Simulation summary

When CaB3O4(OH)3·H2O (P21/c) is measured, the density is 2.423 g/cm³ (colemanite, 293 K).
Task: estimate the r²SCAN result for colemanite (CaB3O4(OH)3·H2O).
Answer: hull distance 3 meV/atom, atomization energy per atom 5.31 eV/atom and density ρ 2.45 g/cm^3